With DFT (HSE06), we obtain for As1 Cd1 Cu3 Mn1 O6 (C2) (start: HSE06) a HSE06 starting-point band gap for G0W0 of 1.80 eV.